Calculated properties

formula	symmetry	theory	mean Bader basin volume (Sr) [Å³]	mean Bader basin volume (La) [Å³]	mean Bader basin volume (Pd) [Å³]	mean Bader basin volume (P) [Å³]
LaP2Pd2Sr	P-3m1	r2SCAN meta-GGA	18.4	20.7	21.9	23.3